Calculations on Co₄Zn(110) in No. 87 (7.8 Å film) with PBEsol+DMFT yield an electronic heat capacity coefficient γ of 145.40 mJ/(mol K²).